DFT results

crystal & space group & functional & remark & result \\
\hline
hexagonal gallium(III) nitride & - & PET-OMat-S (machine-learned potential) & - & cell volume V 47.02 Å³; number of atoms in the cell 4 \\
Co6CuRuAl4 & I4mm & r2SCAN meta-GGA & doubtful: it relaxed to a cell whose proportions differ from the given one's by over 8% & unit-cell volume 288.1 Å³; number of formula units Z 2; volume per atom 12.00 Å³ \\
orthorhombic LaNi & Cmcm, No. 63 & r2SCAN+rVV10 & - & volume of the unit cell (8 atoms) 178.1 Å³; volume per atom 22.26 Å³ \\
cubic Pb$_{7}$SnTe$_{8}$ & Fm-3m, No. 225 & HSE06 hybrid DFT & - & unit-cell volume 2194 Å³; number of formula units Z 4; volume per atom 34.28 Å³ \\
trigonal Si$_{3}$CGe$_{2}$ & P3m1, No. 156 & PET-MAD-S 1.6 (machine-learned potential) & - & cell volume 104.2 Å³; number of formula units Z 1 \\
rutile-type zirconium oxide & - & PET-OMat-S+D3(BJ) (machine-learned potential) & - & unit cell volume (6 atoms) 77.33 Å³ \\
hexagonal Sc$_{3}$Ru$_{2}$IrAl$_{3}$ & P-62m, No. 189 & GGA-PBEsol & - & volume of the unit cell 150.0 Å³; number of formula units Z 1; volume per atom 16.67 Å³ \\
SnGe & F-43m & revTPSS & - & volume of the unit cell 231.4 Å³; number of formula units Z 4 \\
monoclinic MgP$_{4}$ (magnesium tetraphosphide) & P2$_{1}$/c, No. 14 & r2SCAN meta-GGA & - & unit-cell volume (Z = 2) 196.2 Å³ \\
Rb2AgPS4 & P-1 & HSE06+D3 & - & volume of the unit cell 432.0 Å³; number of atoms in the cell 16; volume per atom 27.00 Å³ \\
trigonal Mg$_{2}$VO$_{3}$ & P-3m1, No. 164 & r2SCAN+U & - & unit cell volume (Z = 1) 57.24 Å³ \\
rhombohedral ordered Sc$_{0.5}$Al$_{0.5}$N & R3m, No. 160 & PET-OMAD-S (machine-learned potential) & - & unit cell volume (hexagonal axes) 147.9 Å³; number of atoms in the cell 12 \\
trigonal Sc$_{2}$Au$_{3}$Zn & P-3m1, No. 164 & r2SCAN+SOC & - & unit cell volume 108.2 Å³; number of atoms in the cell 6 \\
Hf3NbRh2 & P4/mmm & r2SCAN meta-GGA & - & unit-cell volume (Z = 1) 108.3 Å³ \\
tetragonal AlAsO$_{4}$ (aluminium arsenate) & I-4, No. 82 & PBE+D3 & - & unit cell volume (12 atoms) 188.8 Å³ \\
Hf3TiN4 & Pm-3m & vdW-DF-cx & - & cell volume V 87.78 Å³; number of atoms in the cell 8 \\
tetragonal Sr$_{2}$ScAg$_{3}$ & P4/mmm, No. 123 & mBEEF & - & unit cell volume (Z = 1) 157.7 Å³; volume per atom 26.28 Å³ \\
MgScAu2 & P4/mmm & r2SCAN meta-GGA & - & conventional cell volume (4 atoms) 74.16 Å³; volume per atom 18.54 Å³ \\
RbTiCdAs2 & P-4m2 & r2SCAN meta-GGA & - & unit cell volume (Z = 1) 161.1 Å³ \\
trigonal Ru$_{2}$PtAg & P3m1, No. 156 & DFT-LDA & - & unit cell volume (12 atoms) 171.3 Å³ \\
triclinic CdGa$_{7}$Al$_{8}$Sb$_{16}$ & P1, No. 1 & GGA-PBEsol & - & unit-cell volume 931.2 Å³; number of atoms in the cell 32 \\
tetragonal ordered Ga$_{0.5}$Al$_{0.5}$P & P-4m2, No. 115 & GGA-PBEsol & - & unit cell volume 81.02 Å³; number of atoms in the cell 4 \\
rhombohedral TiZr$_{2}$Rh$_{4}$Zn & R-3m, No. 166 & PET-MAD-S 1.6 (machine-learned potential) & - & unit cell volume (hexagonal axes) 384.1 Å³; number of atoms in the cell 24 \\
tetragonal Rh$_{2}$WO$_{6}$ & P4$_{2}$/mnm, No. 136 & r2SCAN+SOC & - & cell volume 194.1 Å³; number of formula units Z 2 \\